First-principles data

tetragonal ordered Hf0.5Ti0.5Rh in P4/mmm; r²SCAN; degree of spin polarisation at the Fermi energy 15 %
Ba2PtS3 in Immm; r2SCAN+rVV10; degree of spin polarisation at the Fermi energy -28 %
monoclinic Np3InRb2O12 in C2/m; r²SCAN; degree of spin polarisation at the Fermi energy 100 %
Ca5Cu2Rh2O12 in P1; r²SCAN; degree of spin polarisation at the Fermi energy 71 %
triclinic CuCeRbCl6 in P-1; r2SCAN+rVV10; degree of spin polarisation at the Fermi energy 100 %
tetragonal Ga3Ni4Ca2Ge in P-4m2; r²SCAN; degree of spin polarisation at the Fermi energy -9 %